First-principles data

[GGA-PBEsol] BaZrPb2O6 (P4mm): min. optical phonon freq. at Γ (imag. as negative) = -98.92 1/cm, ε∞ (isotropic average) = 6.358, zero-frequency electronic refractive index (directional average) = 2.521
[r²SCAN] Y4AlN3 (P63/mmc): Vzz at the Al nucleus = -6.45 ×10²¹ V/m², Al-site field-gradient asymmetry parameter = 0.00, magnitude of CQ(Al) = 22.9 MHz, highest ν_NQR(Al) = 6.86 MHz